According to LDA, TaNb2Au6Pb3 (Cmmm) has a V/N of 19 Å³/atom.
According to HSE, Cd₂SSe (C2/m) has a calculated bandgap of 0.6 eV.